Calculated properties

NPPuZn [R-3m] / r2SCAN / CIELAB lightness 61 / colour parameter a* 0.00 / b* coordinate in CIELAB colour space -1 / CIELAB chroma 1